Formula & Space group & Case & Functional & Softest optical mode frequency at q = 0 (negative if unstable) [cm^-1] \\
\hline
rhombohedral In$_3$Ga$_2$P$_2$Sb$_3$ & R3m & ε = +1% along [0001], all other strain components zero & SevenNet-l3i5 (machine-learned potential) & 26.28 \\
rhombohedral La$_2$CoSn & R3m & - & GGA-PBEsol & 80.63 \\